Calculated properties

| Crystal | Space group | System | Functional | Remark | Result |
|---|---|---|---|---|---|
| wurtzite AlN | P63mc | Hf on Al's site next to Ti on Al's site | HSE | - | net spin moment at charge +2 0 Bohr magnetons; net spin moment at charge +1 1 Bohr magnetons; net spin moment at charge 0 2 Bohr magnetons |
| Be2ZnSe3 | Cc | Sb dopant on a Se site (Sb_Se) (site 1 of 3), 1 out of 18 | GGA-PBEsol | - | ΔE_sub 3.13 eV |
| K3NaSn3Se8 | P4/nbm | - | r²SCAN and r²SCAN+rVV10 | - | highest infrared-active longitudinal optical mode frequency 268 cm⁻¹ |
| Zr2TeS3 | C2/m | - | HSE06 with spin–orbit coupling | - | thermopower of the undoped material at 300 K assuming DOS-proportional scattering 635 uV/K; thermopower of the undoped material at 600 K assuming DOS-proportional scattering 361 uV/K; thermopower of the undoped material at 900 K assuming DOS-proportional scattering 266 uV/K |
| CdAl4P4Se | R3m | T = 600 K | r²SCAN | - | median mean free path Λ of thermal energy carriers 19 nm; κ-weighted median phonon speed 3.1 km s⁻¹; median heat-carrier lifetime 6.0 ps |
| Al3Sr–amorphous HfO2 interface | - | - | r²SCAN with HSE06 band edges | a learned potential made the glass; doubtful | p-type barrier height 4.657 eV |
| RbLu(NO3)4 | P-421c | - | HSE | - | computed direct band gap 5.84 eV; density 2.82 g/cm3; decomposition energy (negative if stable) 3 meV/atom |
| P4/mmm TiAl(101) on F-43m ZnSe(110), fit 2 | - | - | r²SCAN+rVV10 | this method failed a lab check: work of separation | W_sep 1.53 J/m2 |